Computed values

| Crystal | Symmetry | Theory | Remark | Result |
|---|---|---|---|---|
| bismuth fluoride (BiF3) | I-4 | r²SCAN | - | magnetic moment 0.00 μB/formula unit |
| CN2Zr6 | P-31m | r²SCAN | the magnetic order is undecided | magnetic moment 2.05 μB per formula unit |